First-principles data

[r²SCAN's bands fitted to HSE06's (with spin-orbit coupling)] tetragonal AgYTe2 in P-42_1m, temperature: 600, bands: hse06, doping: 19: signed HSE06+SOC energy gap of the underlying bands (negative = overlap) = 1.38 eV
[r²SCAN's bands fitted to HSE06's (with spin-orbit coupling)] CdI2-type SnSe2, temperature: 600, bands: hse06, doping: 19: signed HSE06+SOC energy gap of the underlying bands (negative = overlap) = 1.07 eV